At the r2SCAN+rVV10 level, Tb2S2IBr in Pmm2 shows a layer spacing in the crystal of 8.58 Å and a shortest contact between layers of 4.02 Å. According to r2SCAN+rVV10, NiTeSe in Cm has a layer spacing in the crystal of 5.42 Å and a shortest contact between layers of 3.14 Å.